- Sr2LiAuIn4 (Amm2): WC cell volume V (16 atoms) 406.3 Å³
- CsCl-type lithium auride: PBE+D3(BJ) unit-cell volume (2 atoms) 28.26 Å³, volume per atom 14.13 Å³
- Al₅Co₂Ru₃ (C2/m): PET-OMat-S (machine-learned potential) unit cell volume 257.1 Å³, number of formula units Z 2
- CaTe (P63/mmc): PET-OMAD-S (machine-learned potential) cell volume (4 atoms) 154.4 Å³
- manganese thiochromite (P1̄): PET-OMat-S (machine-learned potential) (remark: doubtful) volume of the unit cell (7 atoms) 123.2 Å³
- Al₃N₂As (Cmc2₁): MACE-MPA-0 (machine-learned potential) cell volume V (Z = 4) 330.0 Å³
- tin(IV) oxide (P4₂/nmc): revPBE unit cell volume (6 atoms) 73.09 Å³
- WTi (I4/mmm): r2SCAN+SOC unit cell volume (16 atoms) 258.3 Å³, volume per atom 16.14 Å³
- MnZrSb (P4/nmm): MACE-MPA-0 (machine-learned potential) (remark: doubtful: it relaxed to a cell whose proportions differ from the given one's by over 8%) cell volume V 116.2 Å³, number of atoms in the cell 6
- NiSiC (F-43m): BLYP unit cell volume 138.8 Å³, number of atoms in the cell 12
- VBa₃O₅ (I4/mcm): DFT-PBE conventional cell volume 640.4 Å³, number of formula units Z 4, volume per atom 17.79 Å³
- YCu2 (Imma): revTPSS volume of the unit cell (12 atoms) 206.9 Å³
- In₂K₃I₅ (C2/m): r2SCAN+rVV10 volume of the unit cell 847.2 Å³, number of atoms in the cell 20
- PtAuAgIn (P42/mmc): WC unit-cell volume 136.9 Å³, number of atoms in the cell 8, volume per atom 17.11 Å³
- ScAu6Zn (Cm): MACE-MPA-0 (machine-learned potential) unit-cell volume (Z = 6) 854.1 Å³, volume per atom 17.79 Å³
- Al₂GaKI₈ (P3̄): r2SCAN+rVV10 cell volume 498.0 Å³, number of formula units Z 1
- OsMoTaP₂ (P6₃mc): DFT-PBE cell volume (10 atoms) 150.4 Å³
- ordered Rb₃P₀.₅As₀.₅ (P6̄m2): DFT-PBE conventional cell volume (8 atoms) 346.6 Å³
- MoTi₅ (P3̄m1): DFT (LDA) unit-cell volume 93.00 Å³, number of formula units Z 1
- Ta₂ScLaO₈ (C2): DFT-PBEsol volume of the conventional unit cell (24 atoms) 293.4 Å³
- elemental bismuth-V: PET-OMAD-S (machine-learned potential) unit cell volume 59.77 Å³, number of atoms in the cell 2
- La₄TeSe₃S₂ (Pm): PET-OMat-S+D3(BJ) (machine-learned potential) unit cell volume 316.1 Å³, number of formula units Z 1, volume per atom 31.61 Å³
- Pt5CuSi (P4/mmm): DFT-r2SCAN unit cell volume 104.8 Å³, number of formula units Z 1
- Ni3Pd5Ag2Cu2In4 (Cm): DFT-PBEsol cell volume 475.6 Å³, number of formula units Z 2
- zirconium orthogermanate (Cmmm): DFT-PBEsol volume of the conventional unit cell 133.5 Å³, number of atoms in the cell 12, volume per atom 11.12 Å³
- In₄BAsSb₄ (R3m): PET-OMAD-S (machine-learned potential) conventional cell volume (hexagonal axes, Z = 3) 894.2 Å³
- C₃H₉ISn (P2₁/m): r2SCAN+D3(BJ)-ATM cell volume 383.1 Å³, number of formula units Z 2
- Sn₃PdSr (I4mm): DFT-r2SCAN unit cell volume (Z = 2) 263.3 Å³, volume per atom 26.33 Å³
- Cs3Rb2CuSbAs (R3m): DFT-r2SCAN cell volume V (hexagonal axes, 24 atoms) 953.9 Å³, volume per atom 39.75 Å³
- Ti₂MoZrSi₄ (Pm): r2SCAN+SOC unit-cell volume 122.1 Å³, number of formula units Z 1
- In₃Zr (Fmmm): PET-OMat-S (machine-learned potential) unit cell volume 366.3 Å³, number of atoms in the cell 16
- IrY₃Ge₂ (Cmcm): DFT-r2SCAN unit cell volume (24 atoms) 538.6 Å³